formula & symmetry & theory & remark & total spin moment [μB per formula unit] \\
\hline
CdMnTe$_{2}$ & Pmm2 & r²SCAN & not the ground state & 5.0 \\
Na2BeB6 & P4/mmm & GGA-PBE & - & 0.00 \\
VCl$_{3}$ & C2/m & LDA & another spin order may be lower & 2.0 \\
Fe4PdPtB4 & P4/m & WC & another spin order may be lower & 8.22 \\
AlTeBr$_{3}$Cl$_{4}$ & P3 & r2SCAN+D4 & - & 0.00 \\
Mg$_{2}$CoNiGe$_{2}$ & Ibam & r²SCAN & - & 0.00 \\
NaZr8Al2Sn4N4 & Pm & r²SCAN & - & 0.00 \\
PuNi$_{3}$ & R-3m & GGA-PBEsol & doubtful; another spin order may be lower & 4.52 \\
AgTiF$_{6}$ & P-1 & r²SCAN & - & 0.00 \\
FeCoAl$_{2}$ & P4/mmm & HLE17 & doubtful & 0.91 \\
Na$_{2}$PdPt & Fm-3m & LDA & - & 0.00 \\
Ca$_{3}$Ru & R-3m & r²SCAN & the magnetic order is undecided & 0.31 \\
Pu$_{3}$IBr$_{7}$ & Cm & r2SCAN+rVV10 & - & 16.00 \\
Na$_{4}$Co$_{2}$O$_{5}$ & P2$_{1}$/c & PBE+U & - & 0.00 \\
LiIrO$_{3}$ & C2/c & r²SCAN & - & 0.00 \\
SrSn2O5 & Cmmm & r²SCAN & - & 0.00 \\